Calculations on the (110) surface of Al2SiTe (space group I-42d) with the study of adsorption in HSE06+D4 (starting from r2SCAN+rVV10's structures) yield a HSE06-D4 E_ad of H of -0.17 eV.